When CuBe (space group P213, #198) is calculated with DFT-r2SCAN, the net moment is 0.00 μB/formula unit.
We ran DFT-r2SCAN on Ba2In2SnN4 (space group C2/m) and found that its net moment is 0.00 μB/formula unit.
We ran DFT-r2SCAN on LiNb3N4 (space group Pnnm) and found that its net moment is 0.00 μB/formula unit.
We ran WC on NbRu2Fe (space group P4/mmm) (remark: other calculations of this phase find no net moment) and found that its net moment is 4.07 μB/formula unit.
When Ca2FeBiO6 (space group C2/m) is calculated with LAK (remark: not the ground state), the net moment is 5.00 μB/formula unit.
We ran r2SCAN+rVV10 on neptunium(III) iodide (space group Cmcm, #63) and found that its net moment is 0.00 μB/formula unit.
We ran BEEF-vdW on Zr2Co (space group I4/mcm, #140) and found that its net moment is 0.00 μB/formula unit.
When TaCoPtAl (space group F-43m) is calculated with BLYP (remark: another spin order may be lower), the net moment is 1.26 μB/formula unit.
We ran DFT-r2SCAN on KZnInTe3 (space group Cc, #9) and found that its net moment is 0.00 μB/formula unit.
We ran DFT-r2SCAN on Pm29CdN29S (space group P4/m, #83) (remark: 4f moments left out) and found that its net moment is 0.00 μB/formula unit.
We ran DFT-PBEsol on EuMnCoAs2 (space group I-4m2, #119) (remark: another spin order may be lower) and found that its net moment is 6.87 μB/formula unit.
When Ti4GaB2 (space group Cmcm, #63) is calculated with DFT-r2SCAN, the net moment is 0.00 μB/formula unit.
We ran DFT-PBE on Eu2HgCd (space group Fm-3m, #225) (remark: another spin order may be lower) and found that its net moment is 14.10 μB/formula unit.
When ReNCl2 (space group Imm2, #44) is calculated with rev-vdW-DF2, the net moment is 0.00 μB/formula unit.
We ran r2SCAN+rVV10 on La2Co2SnSi (space group P4mm, #99) and found that its net moment is 2.80 μB/formula unit.
We ran DFT-r2SCAN on KMo2O5 (space group C2/m, #12) and found that its net moment is 0.00 μB/formula unit.
When Ti2Mo2AgCu5 (space group P4mm, #99) is calculated with DFT-r2SCAN (remark: another spin order may be lower), the net moment is 0.70 μB/formula unit.
When Rb3(OH)3·2H2O (space group Pm, #6) is calculated with DFT-r2SCAN, the net moment is 0.00 μB/formula unit.